| Crystal | Space group | Functional | Plasma frequency [eV] | Rms Fermi velocity [×10⁵ m/s] | Resistivity times mean free path [×10⁻¹⁶ Ω m²] | Lowest plasma frequency [eV] | Highest plasma frequency [eV] | Resistivity times mean free path along best axis [×10⁻¹⁶ Ω m²] |
|---|---|---|---|---|---|---|---|---|
| LaRh2GeSi | I4mm | DFT-r2SCAN | 3.96 | 4.78 | 16.4 | 3.30 | 5.02 | 11.0 |